| Crystal | Symmetry | Case | Functional | Remark | Result |
|---|---|---|---|---|---|
| Bi12SnO20 | I23 | - | DFT (r2SCAN) | - | averaged LO-phonon energy ELO 46 meV |
| sodium holmium telluride (NaHoTe2) | R-3m, rhombohedral | - | r²SCAN+rVV10 | - | theoretical density 5.98 g cm⁻³; energy above the lowest-energy combination of other phases -109 meV per atom |
| ZrIr3 in contact with AlGaN2 (000-1) | - | - | DFT (r2SCAN) | - | specific interfacial energy 1.63 J m-2 |
| 4BS (Pb5O4(SO4)) | - | vacancy on the O sublattice, 4e site (0.14, 0.67, 0.21) | hybrid DFT (HSE06) | further charges may be stable | (0/+2) CTL above the VBM 2.21 eV; (0/+2) CTL below the CBM 1.24 eV |
| HfS2/PtTeS vdW heterojunction | - | - | r²SCAN+rVV10 | - | binding energy Eb 14.5 meV/Å²; interlayer distance 3.25 Å; interface dipole -0.0634 eV |
| Fm-3m NiSi2(111) on P63/mmc Hf(10-10), fit 4 | - | - | r²SCAN+rVV10 | - | work of interfacial separation 3.66 J m-2; shortest interatomic distance across the interface 2.59 Å; contact potential difference Φ(NiSi2) − Φ(Hf) 0.557 eV |
| thallium calcium telluride (Tl4CaTe3) | I4/mcm, tetragonal | start: r²SCAN | G₀W₀@r²SCAN | - | min. Eg^dir (G0W0, r2SCAN start) 1.25 eV; difference between the direct and fundamental band gaps (G0W0 from r2SCAN) 0.51 eV |
| HgCd2Te2Se | Cmc21, orthorhombic | vacancy on the Te sublattice | DD-RSH-CAM | further charges may be stable | (0/+2) CTL above the VBM 0.82 eV; (0/+2) CTL below the CBM 0.52 eV |
| Ba2AuAlO4 | P4/mmm | - | DFT (PBEsol) | without LO-TO splitting | highest phonon wavenumber at q = 0 (without LO–TO splitting) 631 cm⁻¹ |
| sodium titanium chloride (Na3TiCl6) | P21/c, monoclinic | - | r²SCAN+U | - | bulk modulus K 25 GPa |
| PdRhO2 | R-3m | - | DFT (r2SCAN) | - | ε′(633 nm) 4.6; ε2 at 633 nm 10 |
| LaFeGe3 | I4mm | - | DFT (r2SCAN) | - | E_f -0.45 eV per atom |